intermetallic Sr4IrZn3 (space group Pmm2, orthorhombic)
functional: r²SCAN
width of the hyperbolic region: 0.00 eV
mean imaginary part of the interband dielectric function from 800 to 2500 nm: 30

C6H6Te6 (space group P2_1/c, monoclinic)
functional: HSE06+D3(BJ)
calculated bandgap: 2.57 eV